compound  space group  method  result
CsCl-type LaMg  -  DFT (r2SCAN)  unit cell volume (Z = 1) 62.67 Å³; volume per atom 31.34 Å³
Zn2PN3  Cmc21  BLYP  unit cell volume (24 atoms) 266.6 Å³
Pb4K3CsO6  R3  DFT (LDA)  unit cell volume (hexagonal axes) 892.9 Å³; number of formula units Z 3
HfS2  P63mc  HSE06+D3(BJ)  unit cell volume (6 atoms) 128.9 Å³; volume per atom 21.49 Å³
GeSiO4  Pmmm  MACE-MPA-0 (machine-learned potential)  unit cell volume 106.6 Å³; number of atoms in the cell 12
Sc16ZnCa7Se32  C2/m  HSEsol  unit cell volume 2731 Å³; number of atoms in the cell 112
Al3MgSi8  R-3m  DFT (PBEsol)  unit cell volume (hexagonal axes) 635.9 Å³; number of atoms in the cell 36
Zr2MoSi2  P4/mbm  DFT (PBEsol)  unit cell volume (10 atoms) 167.6 Å³; volume per atom 16.76 Å³